{"formula": "triclinic HfZrSSe2Te", "sg": "P1, triclinic", "xc": "r²SCAN+rVV10", "remark": "doubtful: it includes the strain energy of another functional's geometry", "energy relative to the composition-weighted average of Zr2SSe2Te and Hf2SSe2Te in their Pm forms [meV per atom]": 0.341}